DFT results

## Li₂VI₃F (Immm)
r2SCAN meta-GGA results
magnetic moment: 0.43 μB per atom

## Ti₂NiAl (P4/mmm)
r2SCAN meta-GGA results
magnetic moment: 0.04 μB per atom

## CoCu₂ (P-62m), at the lattice parameters of CoAl₂
HISS results
magnetic moment: 0.65 μB per atom

## Bi3NbO7 (P-1)
r2SCANh results
magnetic moment: 0.00 μB per atom

## Ba₂UBe₂P₄ (C2/m)
r2SCAN meta-GGA results
magnetic moment: 0.22 μB per atom

## SrLaNi₁₀ (Pmmm)
r2SCAN meta-GGA results
magnetic moment: 0.35 μB per atom

## HfTi2VO8 (C222), +1.6% biaxial strain in the (100) plane
SCAN results
magnetic moment: 0.08 μB per atom

## ScSnO (P4/nmm)
r2SCAN meta-GGA results
magnetic moment: 0.00 μB per atom

## La₂FeC₄ (Ibam)
r2SCAN meta-GGA results
magnetic moment: 0.00 μB per atom

## HfRhGe (P-62m)
r2SCAN meta-GGA results
magnetic moment: 0.00 μB per atom

## BaRhSO6 (P312)
optPBE-vdW results
magnetic moment: 0.11 μB per atom

## Co₄Ga (I4/m)
r2SCAN meta-GGA results
magnetic moment: 1.34 μB per atom